Simulation summary

r2SCAN+U gives Fe6OF11 in P1 a Pugh's ratio B/G of 3.08, a longitudinal sound velocity of 6.16 km/s, a transverse sound velocity of 2.93 km/s, a vm of 3.30 km/s, a ΘD of 429 K and a theoretical minimum κL of 1.3 W/m-K. r2SCAN meta-GGA gives Ca2Au3Al4Si2 in Cmmm (remark: metallic, and in good metals electrons carry most of the heat) a Pugh's ratio B/G of 2.28, a longitudinal sound velocity of 4.78 km/s, a transverse sound velocity of 2.51 km/s, a vm of 2.81 km/s, a ΘD of 311 K and a theoretical minimum κL of 0.75 W/m-K. r2SCAN meta-GGA gives HfTi5In4 in P4/mmm (remark: metallic, and in good metals electrons carry most of the heat) a Pugh's ratio B/G of 1.61, a longitudinal sound velocity of 4.96 km/s, a transverse sound velocity of 2.89 km/s, a vm of 3.21 km/s, a ΘD of 355 K and a theoretical minimum κL of 0.83 W/m-K. r2SCAN+U predicts that CrTi2O5 in P-1 has a Pugh's ratio B/G of 2.19, a longitudinal sound velocity of 8.55 km/s, a transverse sound velocity of 4.56 km/s, a vm of 5.09 km/s, a ΘD of 691 K and a theoretical minimum κL of 2.0 W/m-K. r2SCAN meta-GGA predicts that LaMnCoGe2 in I-4m2 (remark: metallic, and in good metals electrons carry most of the heat) has a Pugh's ratio B/G of 1.36, a longitudinal sound velocity of 5.02 km/s, a transverse sound velocity of 3.06 km/s, a vm of 3.38 km/s, a ΘD of 381 K and a theoretical minimum κL of 0.89 W/m-K. r2SCAN meta-GGA predicts that BaF3 in R-3m has a Pugh's ratio B/G of 2.46, a longitudinal sound velocity of 4.47 km/s, a transverse sound velocity of 2.30 km/s, a vm of 2.57 km/s, a ΘD of 310 K and a theoretical minimum κL of 0.83 W/m-K. r2SCAN meta-GGA gives SrIn2Ge2 in P-3m1 (remark: metallic, and in good metals electrons carry most of the heat) a Pugh's ratio B/G of 1.64, a longitudinal sound velocity of 3.91 km/s, a transverse sound velocity of 2.27 km/s, a vm of 2.51 km/s, a ΘD of 250 K and a theoretical minimum κL of 0.52 W/m-K. r2SCAN meta-GGA predicts that Ba4SrIn5Sn in P-6m2 (remark: metallic, and in good metals electrons carry most of the heat) has a Pugh's ratio B/G of 1.84, a longitudinal sound velocity of 3.07 km/s, a transverse sound velocity of 1.72 km/s, a vm of 1.92 km/s, a ΘD of 174 K and a theoretical minimum κL of 0.34 W/m-K.